Calculations on cesium magnesium bromide (CsMgBr3) (space group P6_3/mmc, no. 194) with PBE yield a cell volume (Z = 2) of 357.8 Å³. Calculations on IrCu5 (space group P4/mmm) with BEEF-vdW yield a unit-cell volume (Z = 1) of 76.73 Å³. With PBEsol, we obtain for HfMo (space group P-6m2) a unit cell volume of 36.87 Å³, a number of formula units Z of 1 and a volume per atom of 18.44 Å³. With MACE-MPA-0 (machine-learned potential), we obtain for V2Fe3Al (space group P4/mmm, no. 123) a unit cell volume (6 atoms) of 70.92 Å³. With PBEsol, we obtain for Sn3SiGe4 (space group Cm, no. 8) a unit-cell volume of 428.5 Å³ and a number of formula units Z of 2. Calculations on CoNiCu (space group Imm2) with PET-OMat-S (machine-learned potential) yield a unit cell volume (Z = 2) of 66.77 Å³ and a volume per atom of 11.13 Å³. Calculations on InGa2AlP2As2 (space group Pm, no. 6) with PET-OMAD-S (machine-learned potential) yield a unit-cell volume of 181.3 Å³ and a number of formula units Z of 1. Calculations on cadmium aluminum selenide (CdAl2Se4) (space group C2, no. 5) with PBEsol yield a cell volume V of 354.2 Å³, a number of atoms in the cell of 14 and a volume per atom of 25.30 Å³. With r2SCAN, we obtain for quaternary Heusler MnCoRhSn a volume of the unit cell (16 atoms) of 231.0 Å³. With SevenNet-0 (machine-learned potential), we obtain for Ta4N (space group Pm-3m, no. 221) a conventional cell volume (Z = 1) of 80.37 Å³. Calculations on ScIrSb (space group P-62m, no. 189) with PET-MAD-S 1.6 (machine-learned potential) yield a conventional cell volume (9 atoms) of 170.7 Å³. With r2SCAN, we obtain for Th2RuAl3 (space group P6_3/mmc, no. 194) a unit-cell volume (12 atoms) of 243.2 Å³. With r2SCANh, we obtain for Zn3Si2P6H4 (space group I-42d, no. 122) a volume of the conventional unit cell of 975.0 Å³, a number of atoms in the cell of 60 and a volume per atom of 16.25 Å³. Calculations on CdZn6Se7 (space group R3m, no. 160) with Stillinger-Weber (force field) yield a conventional cell volume (hexagonal axes) of 984.2 Å³ and a number of atoms in the cell of 42. Calculations on CaAg2GeS4 (space group I222) with LDA yield a unit-cell volume (16 atoms) of 322.5 Å³. With r2SCAN, we obtain for α-Sr2VO4 (space group I4/mmm) a volume of the conventional unit cell of 183.8 Å³ and a number of atoms in the cell of 14.